{"compound": "Co6InN3", "space_group": "Cmmm", "method": "DFT-r2SCAN", "unit cell volume (Z = 4) [Å³]": 694.0}
{"compound": "AgO", "space_group": "Pm-3n", "method": "DFT-PBE", "unit cell volume (16 atoms) [Å³]": 216.0}
{"compound": "SrBaCu2As2", "space_group": "P-3m1", "method": "WC", "volume of the unit cell [Å³]": 139.6, "number of formula units Z": 1}
{"compound": "Gd3Cu2AgO6", "space_group": "C2/m", "method": "MACE-MPA-0 (machine-learned potential)", "volume of the unit cell (Z = 2) [Å³]": 404.1}
{"compound": "Zr2RuPt3Si4", "space_group": "P-4m2", "method": "PET-OMAD-S (machine-learned potential)", "cell volume V [Å³]": 157.5, "number of formula units Z": 1}
{"compound": "FeRh5Ni2", "space_group": "I4/mmm", "method": "DFT-PBEsol", "volume of the conventional unit cell [Å³]": 202.4, "number of atoms in the cell": 16}
{"compound": "MgZn5S6", "space_group": "P31m", "method": "DFT-PBEsol", "unit cell volume (Z = 1) [Å³]": 237.4}
{"compound": "Ni5Sn", "space_group": "Cmmm", "method": "N12", "remark": "doubtful", "cell volume [Å³]": 140.9, "number of formula units Z": 2}